crystal  functional  calculated E$_{gap}$ [eV]
cubic SrMn$_7$O$_{12}$  hybrid DFT (HSE06)  0.00